Calculated properties

PET-OMat-S (machine-learned potential) predicts that Cs2NaO4Sb (space group #82) has a conventional cell volume of 364.9 Å³ and a number of formula units Z of 2. r²SCAN predicts that Ba2InAlO5 (barium indium aluminum oxide) (space group #194) has a unit-cell volume of 587.9 Å³ and a number of atoms in the cell of 36. r²SCAN predicts that NPSr2Zn (space group #194) has a volume of the unit cell of 212.3 Å³ and a number of atoms in the cell of 10. GGA-PBE predicts that CuAu-ordered GaInSb2 (space group #115) has a cell volume V of 132.8 Å³ and a number of formula units Z of 1. LDA predicts that Pb2ZnI6 (lead zinc iodide) (space group #156) has a volume of the unit cell (9 atoms) of 322.6 Å³. r²SCAN predicts that InV4Se8 (indium vanadium selenide) (space group #166) has a unit cell volume (hexagonal axes, 39 atoms) of 892.3 Å³. r²SCAN+rVV10 gives ordered Zr0.25Ti0.75S0.25Se1.75 (space group #8) a volume of the conventional unit cell (24 atoms) of 544.4 Å³. GGA-PBEsol predicts that Ni2PtCo intermetallic (space group #123) has a conventional cell volume (Z = 1) of 46.85 Å³.